monoclinic Hf3MoGa2 (P2/m) was studied in SevenNet-0 (machine-learned potential) (remark: doubtful: it relaxed to a cell whose proportions differ from the given one's by over 8%), where its conventional cell volume equals 110.4 Å³, its number of formula units Z equals 1 and its volume per atom equals 18.40 Å³.
tetragonal Ca2MnIr3Si4 (P-4m2) was studied in DFT (r2SCAN), where its conventional cell volume (Z = 1) equals 167.9 Å³.
Within DFT (PBEsol), beta-cobalt aluminide is found to have a conventional cell volume (Z = 1) of 22.49 Å³.
orthorhombic niobium diantimonide (NbSb2) (Immm) was studied in DFT (r2SCAN), where its conventional cell volume equals 294.2 Å³ and its number of atoms in the cell equals 12.
La2Y2PSbBi2 (P2/m) was studied in DFT (PBEsol), where its conventional cell volume equals 241.1 Å³ and its number of formula units Z equals 1.
Within hybrid DFT (HSE06), CaNb2O6 (P4/mmm) is found to have a conventional cell volume (Z = 1) of 119.3 Å³ and a volume per atom of 13.26 Å³.
Within MACE-MPA-0 (machine-learned potential), monoclinic Ga2S3 (Cc) is found to have a conventional cell volume (Z = 4) of 460.0 Å³.
Within rVV10, monoclinic niobium oxide diiodide (NbOI2) (C2) is found to have a conventional cell volume (16 atoms) of 440.9 Å³ and a volume per atom of 27.56 Å³.
TiAl3N4 (Pm) was studied in DFT (PBE), where its conventional cell volume equals 89.16 Å³ and its number of atoms in the cell equals 8.
Within PET-OMat-S (machine-learned potential), monoclinic Pb3SnSe2S2 (C2/m) is found to have a conventional cell volume (16 atoms) of 447.8 Å³.
Within PET-OMAD-S+D3(BJ) (machine-learned potential), β-germanium nitride (P6_3/m) is found to have a conventional cell volume of 170.9 Å³ and a number of formula units Z of 2.
Within DFT (r2SCAN), orthorhombic SrCuScS3 (Cmcm) is found to have a conventional cell volume of 481.4 Å³ and a number of formula units Z of 4.
HMnOI (Pmc21) was studied in CHGNet 0.3.0 (machine-learned potential), where its conventional cell volume equals 147.7 Å³, its number of formula units Z equals 2 and its volume per atom equals 18.46 Å³.
orthorhombic KTlInTaSe4 (I222) was studied in hybrid DFT (HSE06), where its conventional cell volume (Z = 2) equals 514.5 Å³ and its volume per atom equals 32.16 Å³.
Within DFT (r2SCAN), rhombohedral ordered Mg0.2Cd0.8O (R-3m) is found to have a conventional cell volume (hexagonal axes) of 371.7 Å³, a number of atoms in the cell of 30 and a volume per atom of 12.39 Å³.
tetragonal YTiAl2O6 (I-42m) was studied in DFT (r2SCAN), where its conventional cell volume equals 191.1 Å³ and its number of atoms in the cell equals 20.
orthorhombic PtPdGeSi (Pmn2_1) was studied in WC, where its conventional cell volume equals 125.0 Å³, its number of formula units Z equals 2 and its volume per atom equals 15.62 Å³.
Within r²SCAN+U+rVV10, tetragonal Cs3CoCl5 (I4/mcm) is found to have a conventional cell volume (Z = 4) of 1193 Å³ and a volume per atom of 33.14 Å³.
rhombohedral InGaAl2O6 (R3) was studied in RPBE, where its conventional cell volume (hexagonal axes) equals 312.0 Å³ and its number of formula units Z equals 3.
Within MACE-MPA-0 (machine-learned potential), CaZnGe2N4 (I-4) is found to have a conventional cell volume of 205.4 Å³ and a number of atoms in the cell of 16.
hexagonal Ba2PtGe3 (P6/mmm) was studied in DFT (r2SCAN), where its conventional cell volume equals 325.9 Å³ and its number of atoms in the cell equals 12.
Within DFT (r2SCAN), triclinic AgTaS3 (P-1) is found to have a conventional cell volume (Z = 2) of 216.1 Å³.
monoclinic NiPd (C2/m) was studied in PET-OMat-S (machine-learned potential), where its conventional cell volume (Z = 4) equals 105.4 Å³.
Within DFT (r2SCAN), Cr5B (Pmmm) is found to have a conventional cell volume (24 atoms) of 275.5 Å³.
monoclinic K2Os3O8 (C2/m) was studied in r²SCAN+rVV10, where its conventional cell volume (26 atoms) equals 370.2 Å³.
Within PBEsol+D3(BJ), orthorhombic Zn2Cd4SeTe5 (Pmm2) is found to have a conventional cell volume of 356.0 Å³ and a number of formula units Z of 1.
Within r²SCAN+rVV10, monoclinic zinc phosphorus trisulfide (Zn2P2S6) (C2/m) is found to have a conventional cell volume (20 atoms) of 395.8 Å³.
Within r²SCAN+rVV10, ScIn3S6 (Pm) is found to have a conventional cell volume of 237.9 Å³ and a number of formula units Z of 1.
monoclinic AgAl3O5 (Cm) was studied in DFT (r2SCAN), where its conventional cell volume equals 543.2 Å³, its number of atoms in the cell equals 54 and its volume per atom equals 10.06 Å³.
Within SevenNet-0 (machine-learned potential), La2Ag2O5 (C2/m) is found to have a conventional cell volume (18 atoms) of 281.5 Å³ and a volume per atom of 15.64 Å³.
Within Stillinger-Weber (force field), rhombohedral CdHgS2 (R3m) is found to have a conventional cell volume (hexagonal axes) of 299.8 Å³ and a number of formula units Z of 3.
orthorhombic Ba3Pd2Al9 (Immm) was studied in DFT (r2SCAN), where its conventional cell volume equals 667.2 Å³ and its number of atoms in the cell equals 28.